Simulation summary

| formula | symmetry | system | experimental value | functional | computed bandgap energy [eV] |
|---|---|---|---|---|---|
| Ag$_3$AsSe$_4$ | Pmn2$_1$, no. 31 | - | - | r²SCAN+rVV10 | 0.31 |
| GeTe2 | I-42d | - | GeTe2 (phase not stated): optical gap 0.82 eV (film, annealed at 100 °C, partly crystallised, Tauc plot) | HSE06 | 0.79 |
| C5H12N2S | C2/c | - | - | r²SCAN+rVV10 | 3.37 |
| Ba$_3$FeTa$_2$O$_9$ (barium iron tantalum oxide) | C2/m, no. 12 | - | - | r²SCAN+U | 1.96 |
| Y$_2$ZnCrO$_6$ (yttrium zinc chromium oxide) | P$\bar{1}$, no. 2 | - | - | HSE06 | 2.26 |
| K$_2$Ga$_2$GeO$_6$ | C2/m, no. 12 | under 9 GPa pressure | - | DD-r²SCANH | 7.46 |
| ordered Mg$_{0.5}$Cd$_{0.5}$Cl$_2$ | P2/m, no. 10 | - | - | HSE06+D3 | 5.37 |
| Cr$_8$BC$_3$ | P422, no. 89 | - | - | PBEsol | 0.00 |
| BaSnS2 | P21/c | on the r2SCAN+rVV10 structure | band gap 2.4 eV (monoclinic) | HSE06 with spin-orbit coupling | 2.36 |
| La$_4$Bi$_2$O$_3$ (lanthanum bismuth oxide) | P4$_2$/nnm, no. 134 | - | - | r²SCAN+rVV10 | 0.00 |
| ordered W$_{0.75}$Mo$_{0.25}$O$_3$ | I4mm, no. 107 | ε$_{biax}$ = -2% in the (110) plane | - | GW (G₀W₀@r²SCAN) | 1.09 |
| KAmHfZrO$_6$ | Cm, no. 8 | - | - | HSE06 | 3.26 |